Simulation summary

We ran DFT-HSE06 on Ga on Zn's site in wurtzite ZnO (space group P63mc) and found that its M_tot (q = +1) is 0 μB.
When Cu2V6O15 (space group P-1) is calculated with r2SCAN+U, the shear elastic modulus is 43.5 GPa, the elastic modulus (E) is 113 GPa, the Poisson's ratio ν is 0.30, the calculated density is 4.19 g cm⁻³, the bulk modulus −V(∂P/∂V) is 74.4 GPa and the AU is 1.8.
We ran r2SCAN+rVV10 on cubic LiCl(100) deposited on cubic In2O3(100) and found that its W_sep is 0.776 J m-2, its shortest nearest-neighbour distance across the interface is 1.80 Å and its interface dipole is -0.519 eV.
We ran DFT-r2SCAN on Fe2CuGe2 (space group Pnma) and found that its largest atomic magnetic moment is 2.65 μB, its saturation magnetisation μ_0M_s is 0.00 T, its magnitude of the spin polarization at the Fermi level is 0.00 % and its energy of the lowest non-ferromagnetic order relative to the ferromagnetic state is -78 meV per magnetic atom.
We ran DFT (LDA) on the Mg8Ag2In (010) surface (space group Imm2) (14.2 Å thin film) (remark: doubtful) and found that its electronic density of states near the Fermi level (within about 0.2 eV) is 0.456 states/eV per atom.
We ran DFT-r2SCAN on AuRhS2 (space group R-3m) (at 600 K) and found that its 50% quantile of the κL-weighted phonon frequency distribution for a 100 nm grain size is 105 1/cm and its 90% quantile of the κL-weighted phonon frequency distribution for a 100 nm grain size is 195 1/cm.
When rock-salt ScAs (space group Fm-3m) is calculated with a learned potential, Reuss's bound at 300 K, on a structure that the potential relaxed and DFT didn't, the Reuss bulk modulus at room temperature from a machine-learning interatomic potential is 93.3 GPa.
When Ag4SiGeS6 (space group P1) (-2% uniaxial strain along [100]) is calculated with DFT-r2SCAN (remark: doubtful), the reciprocal of the direction-averaged inverse hole effective mass is 1.574 mₑ.
When AgNiF2 (space group R-3m) is calculated with r2SCAN+U+rVV10, the average Bader charge of Ag is 0.04 e, the average Bader charge of Ni is 1.45 e and the average Bader charge of F is -0.75 e.
We ran DFT-r2SCAN on La6Ir4Pd (space group I-42m) and found that its L* value is 77, its a* is -2, its yellowness (b*) is 2 and its CIE 1976 a,b chroma is 3.
When Ti2GaN (space group P6_3/mmc) is calculated with DFT-r2SCAN, the ħω_p (r²SCAN) is 3.77 eV, the ρ(300 K) for 8 nm × 8 nm wire from r2SCAN is 34.5 μΩ cm, the r2SCAN electron-phonon resistivity at 77 K in the Ziman approximation is 2.10 μΩ cm, the r2SCAN Drude scattering time τ at room temperature is 15.7 fs, the temperature coefficient of resistivity (TCR) due to electron-phonon scattering at room temperature, calculated with r2SCAN is 0.422 % per K and the ρ_max/ρ_min over crystal directions is 1.15.
When n-type carriers in Sr3Ga3Ge2SbO14 (space group P321) is calculated with r2SCAN + spin-orbit coupling, the 300 K Seebeck coefficient when doped to 1e+18 carriers per cubic centimeter is -372 uV/K, the 300 K Seebeck coefficient when doped to 1e+19 carriers per cubic centimeter is -185 uV/K and the 300 K Seebeck coefficient when doped to 1e+20 carriers per cubic centimeter is -55 uV/K.
When Ca4In3Ge (space group Pmm2) is calculated with DFT-r2SCAN, the bulk modulus B is 38 GPa.
We ran DFT-r2SCAN on CsZn2HP2O8 (space group Cmce) and found that its ΔHf is -2.1 eV per atom.
When the 237Np Mössbauer spectrum of KBa2NpS5 (space group Immm) is calculated with r2SCAN+rVV10, the isomeric shift of Np referred to NpAl2 is -23 mm/s.
When B2 TiRu (space group Pm-3m) (-4.5% uniaxial strain along [111]) is calculated with SevenNet-l3i5 (machine-learned potential) (remark: without LO-TO splitting), the highest-frequency Γ mode without LO–TO splitting is 218 1/cm.